Zn$_2$Au$_5$MgPr$_2$ (space group R-3m, #166)
functional: DFT-r2SCAN
remark: 4f moments left out
net moment: 0.00 μB per formula unit